Computed values

compound & space group & system & method & result \\
\hline
SrAu₂ & Imma, No. 74 & - & r²SCAN & crystallographic density Dx 10.79 g cm⁻³; energy above the convex hull of competing phases -57 meV per atom; cohesive energy (E_coh) 3.67 eV per atom; Fermi-level density of states 0.28 per eV per atom \\
F-43m NdPdBi(110) on Fd-3m Si(100), fit 3 & - & - & r2SCAN+rVV10 & shortest nearest-neighbor distance across the interface 2.30 Å; interface dipole (ID) -1.13 eV \\
KNaTiO₃ & C2/c, No. 15 & - & r²SCAN & me* 5.60 m_0 \\
Co₇H & R3̄m, No. 166 & u: 6.8, double counting: fixed, kelvin: 600 & PBEsol+DMFT at 600 K with U = 6.8 eV and a fixed double counting, paramagnetic & energy gap from paramagnetic DMFT 0.0 eV; DMFT mass enhancement 1.90; Sommerfeld parameter γ per f.u. in dynamical mean-field theory (DMFT) 79.6 mJ/(mol K²); maximum single-axis long-lived local moment of the paramagnetic phase from DMFT 0.70 Bohr magnetons; largest instantaneous local magnetic moment along one axis from DMFT 1.59 Bohr magnetons \\